Simulation summary

Crystal  Space group  Case  Theory  Remark  Result
Si-P-O glass (cation ratio Si:P = 88:12)  -  -  r2SCAN+rVV10  a learned potential made the glass  Cahill-Pohl minimum thermal conductivity at 300 K 1.0 W/(m K); Cahill-Pohl minimum thermal conductivity at high temperature 1.2 W/(m K); longitudinal speed of sound 5.72 km/s; transverse speed of sound 3.52 km/s
monoclinic BaZn2(PO4)2  P21/c  -  r²SCAN  -  formation energy -2.51 eV per atom
monoclinic Mg7Si8O22(O2)  C2/m  -  r²SCAN  -  highest polar longitudinal frequency 1180 cm-1
RbBaAs  P4/nmm  -  GGA-PBEsol  -  shear modulus (Hill average) 7.75 GPa; Young's modulus (Hill average) 20.39 GPa; elastic constant C11 29.23 GPa; elastic constant C12 17.37 GPa; elastic constant C13 9.48 GPa
tetragonal BaIr2Al2  P4/nmm  -  r²SCAN  -  states at the Fermi level 0.43 per eV per atom
tetragonal Sr2IrPt3Sb4  P-4m2  -  r²SCAN  -  electrons per atom (filled shells, Ir 5d) 8.4; band centre from the Fermi level (filled shells, Ir 5d) -2.45 eV; electrons per atom (filled shells, Pt 5d) 9.2; band centre from the Fermi level (filled shells, Pt 5d) -3.74 eV; electrons per atom (filled shells, Sb 5s) 1.7; band centre from the Fermi level (filled shells, Sb 5s) -10.12 eV
tetragonal C24H20BNa  I-42m  -  HSE  -  calculated least direct gap 4.83 eV; calculated band gap with spin-orbit coupling 4.71 eV
trigonal Sc3Pt2Zn  P-3m1  -  r²SCAN  -  states at the Fermi level per eV per atom of its element (Sc 3d) 0.64; states at the Fermi level per eV per atom of its element (Pt 5d) 0.22; states at the Fermi level per eV per atom of its element (Zn 3d) 0.009
tetragonal V5IrPt4  P4/mmm  iridium-193 Mössbauer spectra  r²SCAN  -  isomer shift against Ir metal (Ir) 1.42 mm/s
cubic ordered Hf0.25Ti0.75C  Pm-3m  -  r²SCAN  -  unscreened plasma energy of free electrons 3.43 eV; lowest plasmon 11.37 eV; sunlight absorbed by an opaque piece 49 %; daylight through a 10 nm film 26 %; mean interband ε2 from 800 to 2500 nm 27
orthorhombic VAl  Cmmm  -  r²SCAN  -  electrons per atom (filled shells, V 3d) 4.0; band centre from the Fermi level (filled shells, V 3d) -1.92 eV; electrons per atom (filled shells, Al 3p) 2.4; band centre from the Fermi level (filled shells, Al 3p) -3.84 eV
monoclinic CoAgSn4  C2/c  -  r²SCAN  -  field gradient Vzz (Co) 1.58 ×10²¹ V/m²; field gradient's asymmetry (Co) 0.79; quadrupole coupling size (Co) 16.1 MHz; highest NQR line (Co) 3.21 MHz; field gradient Vzz (Ag) -2.96 ×10²¹ V/m²; field gradient's asymmetry (Ag) 0.95
trigonal CsTlPaCl6  P-31c  -  r2SCAN+rVV10  -  field gradient Vzz (Cs) 3.43 ×10²¹ V/m²; field gradient's asymmetry (Cs) 0.00; quadrupole coupling size (Cs) 0.284 MHz; highest NQR line (Cs) 0.061 MHz; field gradient Vzz (Tl) 10.2 ×10²¹ V/m²; field gradient's asymmetry (Tl) 0.00
monoclinic MgZnGe2O6  C2/c  -  r²SCAN  -  energy above hull 20 meV/atom; cohesive energy 4.85 eV/atom; density 4.97 g/cm³
trigonal SrMgPd2Si2  P-3m1  -  r²SCAN  -  plasma frequency 5.40 eV; rms Fermi velocity 7.45 ×10⁵ m/s; resistivity times mean free path 13.5 ×10⁻¹⁶ Ω m²; lowest plasma frequency 1.73 eV; highest plasma frequency 6.50 eV; resistivity times mean free path along best axis 9.57 ×10⁻¹⁶ Ω m²
Cu2Cr3HfSe8  R-3m  at 300 K  r²SCAN  metallic, and in good metals electrons carry most of the heat; the lattice part leaves out scattering by electrons, so may be too high  lattice thermal conductivity 5.1 W/(m K); isotopically pure lattice thermal conductivity 5.1 W/(m K); lattice thermal conductivity in 100 nm grains 2.5 W/(m K); lattice thermal diffusivity 2.7 mm²/s; isochoric heat capacity 1.88 MJ/(m³ K); heat capacity weighted anharmonic linewidth percent of frequency 1.2
tetragonal CaAuLi3  I4mm  -  HSE12+SOC  -  density of states within about 0.2 eV of the Fermi level 0.372 states/eV per atom
tetragonal ZrNbCu(110) surface  P4/nmm  -  r²SCAN  -  adsorption energy of H by r2SCAN -1.09 eV; adsorption energy of OH by r2SCAN -2.27 eV; adsorption energy of H less that of OH by r2SCAN 1.18 eV
sulvanite-type Cu3TaS4  -  point defect Mg_Cu  r2SCAN with HSE06 band edges  -  unpaired electrons (charge +1) 0.00; unpaired electrons (charge 0) 1
trigonal Dy2Mn3Co7  P-3m1  -  r²SCAN  -  density 8.81 g/cm³; energy above competing phases 70 meV/atom; states at Fermi level 0.52 per eV per atom
Ti2AlN (0001) [P63/mmc] on top of GaAsO4 (01-12) [P3121]  -  -  r2SCAN+rVV10  this method failed a lab check: work of separation  work of separation 5.44 J/m²
trigonal CaBr2·6H2O  P321  -  r2SCAN and r2SCAN+rVV10  -  highest polar longitudinal frequency 3654 cm-1
hexagonal HoMn6Sn6  P6/mmm  -  r²SCAN  -  rms displacement at 298 K (Ho, c) 0.102 Å; rms displacement at 298 K (Ho, perpendicular to c) 0.089 Å; rms displacement at 298 K (Mn, c) 0.083 Å; rms displacement at 298 K (Mn, perpendicular to c) 0.087 Å; rms displacement at 298 K (Sn, c) 0.077 Å; rms displacement at 298 K (Sn, perpendicular to c) 0.092 Å
monoclinic Pt3Ag7  C2/m  -  r²SCAN  -  mean Bader basin volume (Pt) 18.9 Å³; mean Bader basin volume (Ag) 15.5 Å³
C11H11NO3S2  P-1  -  r2SCAN+rVV10  -  electron effective mass 6.60 electron masses
tetragonal EuAm3V4O16  P-4m2  -  r²SCAN  -  calculated band gap 0.00 eV
tetragonal Sc2RhPd  P4/mmm  -  r²SCAN  -  resistivity times mean free path along worst axis 13.0 ×10⁻¹⁶ Ω m²
monoclinic InCr5Se8  C2/m  -  r²SCAN  -  field gradient Vzz (In) -3.18 ×10²¹ V/m²; field gradient's asymmetry (In) 0.96; quadrupole coupling size (In) 59.5 MHz; highest NQR line (In) 9.12 MHz
monoclinic CoVBr6  C2/m  -  r2SCAN+U+rVV10  -  electron mass (at 14° from c) 2.1 m_e; electron mass (at 14° from the normal to the bc plane) 3.9 m_e; electron mass (along b) 15 m_e
crystalline NbW gate on a-ZrO2, interfacial oxygen 2 nm⁻²  -  -  r²SCAN  a learned potential made the glass; this method failed its lab check  effective work function 3.858 eV
ZnO  -  Ga_Zn–Cl_O complex  HSE  -  net spin moment (charge +2) 0 μB
tetragonal CaSiAs2  I-42d  -  G0W0 with spin-orbit coupling  -  calculated band gap 1.86 eV